Q: What does r2SCAN meta-GGA give for tetragonal Li₂NdGdF₈ in I4̄?
A: The nearest-neighbour bond length d(Li–F) is 1.89 Å, the nearest-neighbour bond length d(Gd–F) is 2.29 Å and the nearest-neighbour bond length d(Nd–F) is 2.34 Å.